Simulation summary

HSE06 predicts that monoclinic AlAgP2S6 (C2) has a high-frequency relative permittivity of 5.71, a refractive index (RI) of 2.39, an optical anisotropy Δn of 0.521, a R (below E_g) of 0.168 and a high-frequency polarizability α_∞ of 29.6 Å³ per formula unit. r2SCAN+rVV10 gives cubic Sn2Ba6NS (Fm-3m) an atomic volume of 37.6 A^3/atom. PBE0, of the electrons alone, at long wavelengths predicts that orthorhombic Dy4BaRaO8 (Pmc21) has an optical anisotropy Δn of 0.031 and a refractive index (RI) of 1.964. r2SCAN+rVV10 gives monoclinic C12H7N2O7Pr (Cc) a CBM effective mass of 2.90 m_e.